At the r2SCAN+D3(BJ)-ATM level, Ti<sub>2</sub>Mo<sub>2</sub>S<sub>5</sub>Te<sub>3</sub> in P3m1 ([1-100] axis strained uniaxially by +2.25%) shows an average volume per atom of 21.7 Å³ per atom.
According to HSE, a vacant O site (Va<sub>O</sub>) in Ba<sub>4</sub>Hf<sub>3</sub>O<sub>10</sub> in I4/mmm (crystallographic site 4e, x/a = 0, y/b = 0, z/c = 0.07) (remark: further charges may be stable) has a (+1/+2) level relative to the valence band maximum of 3.35 eV, a (+1/+2) level's depth below the conduction band minimum of 1.84 eV, a (0/+1) level relative to the valence band maximum of 4.28 eV and a (0/+1) level's depth below the conduction band minimum of 0.91 eV.
At the r²SCAN level, LuFe2 in P63/mmc shows a small-sphere absorption in water over the 400–700 nm range of 15 μm²/μm³ and a small-sphere absorption in water over the 700–1350 nm range of 5.3 μm²/μm³.
According to MACE-MPA-0+D3(BJ) (machine-learned potential), In<sub>2</sub>Ga<sub>5</sub>As<sub>7</sub> in R3m has an E<sub>form</sub> of -0.25 eV atom⁻¹.
At the r²SCAN level, LaMg6Ga2 in P4/mmm shows a real permittivity ε′ at 633 nm of -15 and an imaginary part of the dielectric function at 633 nm of 27.
At the r2SCAN+rVV10 level, CdMoPoO<sub>6</sub> in P-42<sub>1</sub>m shows a calculated spin-orbit-corrected direct band-gap energy of 3.24 eV.
According to SOGGA, Zr3N2 in R-3m has an average volume per atom of 14.1 Å³ per atom.
At the r²SCAN level, Zr<sub>2</sub>Ru in P4/mmm shows a lightness (L*) of 79, a color coordinate a* of 0.00, a b* coordinate in CIELAB colour space of 2 and a C* (CIELAB color) of 2.